Q: What does EAM (force field) give for AlAu6Zr (P4/mmm) (remark: doubtful: it relaxed to a cell whose proportions differ from the given one's by over 8%)?
A: The cell volume V (8 atoms) is 145.2 Å³.

Q: What does PET-OMAD-S (machine-learned potential) give for zinc(II) selenide (ZnSe) (I4/m)?
A: The conventional cell volume (16 atoms) is 426.9 Å³.

Task: estimate the r2SCAN meta-GGA result for silver hexafluorotitanate (Ag2TiF6) (P42/mnm).
Answer: cell volume 277.7 Å³ and number of atoms in the cell 18

Q: What does MACE-MPA-0 (machine-learned potential) give for Al2BSb3 (P3m1)?
A: The unit cell volume is 156.6 Å³ and the number of formula units Z is 1.

Task: estimate the DFT (PBE) result for Zn4S2SeTe (Pm).
Answer: volume of the conventional unit cell 185.7 Å³ and number of formula units Z 1

Task: estimate the r2SCAN meta-GGA result for Li4O32TeZn27 (P-4).
Answer: volume of the conventional unit cell 756.5 Å³, number of formula units Z 1 and volume per atom 11.82 Å³

Task: estimate the r2SCAN+rVV10 result for GeNa2O6U (P21/m).
Answer: unit cell volume 292.4 Å³ and number of atoms in the cell 20

Q: What does r2SCAN meta-GGA give for Co4FeZr (F-43m)?
A: The unit cell volume (24 atoms) is 305.8 Å³ and the volume per atom is 12.74 Å³.

Q: What does r2SCAN meta-GGA give for CdPdAl2 (Fm-3m)?
A: The unit cell volume is 258.8 Å³ and the number of atoms in the cell is 16.

Q: What does DFT-LDA give for AlHfNiPd (F-43m)?
A: The unit cell volume (Z = 4) is 232.0 Å³ and the volume per atom is 14.50 Å³.

Task: estimate the r2SCAN meta-GGA result for AgAuCu2 (I4/mmm).
Answer: volume of the unit cell 115.6 Å³ and number of atoms in the cell 8

Q: What does PBE+D3(BJ) give for Bi3I12Sb (R3)?
A: The unit-cell volume (hexagonal axes) is 2004 Å³, the number of formula units Z is 3 and the volume per atom is 41.75 Å³.